First-principles data

Task: estimate the r2SCAN+rVV10 result for a (110) slab of tetragonal Zn4As2Se in No. 122 (remark: perhaps lowered by a distortion).
Answer: surface energy 0.54 J/m²

Q: What does r2SCAN+rVV10 give for triclinic C15H11MnN12 in No. 2?
A: The field gradient Vzz (Mn) is 3.71 ×10²¹ V/m², the field gradient's asymmetry (Mn) is 0.97, the quadrupole coupling size (Mn) is 29.6 MHz and the highest NQR line (Mn) is 7.87 MHz.

Q: What does r2SCAN+rVV10 give for monoclinic Cs3Rb2KH6 in No. 12?
A: The volume is 27.8 Å³ per atom.

Q: What does r²SCAN give for tetragonal CuSn4 in No. 139?
A: The field gradient Vzz (Cu) is -0.23 ×10²¹ V/m², the field gradient's asymmetry (Cu) is 0.00, the quadrupole coupling size (Cu) is 1.23 MHz, the highest NQR line (Cu) is 0.615 MHz, the field gradient Vzz (Sn) is 2.82 ×10²¹ V/m² and the field gradient's asymmetry (Sn) is 0.82.

Task: estimate the HSE06@PBE result for rhombohedral BaAl2ZrO6 in No. 155 (at 3 GPa).
Answer: calculated smallest direct gap 5.035 eV

Task: estimate the r2SCAN+rVV10 result for NaTlBr2 in R-3m.
Answer: nearest neighbours (Na–Br) 2.98 Å and nearest neighbours (Tl–Br) 3.29 Å

Task: estimate the r²SCAN result for TlPuF4 in P4/mmm.
Answer: energy above hull 35 meV/atom, cohesive energy 4.86 eV/atom, density 8.16 g/cm³ and formation energy with spin-orbit coupling -3.307 eV/atom

Task: estimate the HSE06 + spin-orbit coupling result for n-type carriers in orthorhombic KAuSe in No. 63.
Answer: Seebeck coefficient at 600 K (doping 1e+18 per cm³) -538 μV/K, Seebeck coefficient at 600 K (doping 1e+19 per cm³) -341 μV/K, Seebeck coefficient at 600 K (doping 1e+20 per cm³) -160 μV/K and Seebeck coefficient at 600 K (doping 1e+21 per cm³) -71 μV/K

Q: What does r2SCAN+rVV10 give for orthorhombic AgC6F5 in No. 63?
A: The bulk modulus is 20 GPa.

Q: What does HSE give for orthorhombic DyHoMgS4 in No. 74 (remark: 4f levels left out)?
A: The calculated band gap is 2.73 eV.

Task: estimate the r²SCAN result for hexagonal PaOsSn in No. 189.
Answer: interband ε2 (3 eV) 22 and interband ε2 (5 eV) 13

Task: estimate the r²SCAN result for orthorhombic Mg6RhAg5 in No. 71.
Answer: colour CIELAB (L*) 84, colour CIELAB (a*) 5, colour CIELAB (b*) -6 and colour CIELAB (C*) 7